When In6P3As2Sb [P1] is calculated with PBEsol+D3, the unit-cell volume is 330.9 Å³, the number of atoms in the cell is 12 and the volume per atom is 27.57 Å³. When Ti3Te2 [I4/mmm] is calculated with r2SCAN+D3(BJ), the unit cell volume is 215.0 Å³ and the number of atoms in the cell is 10.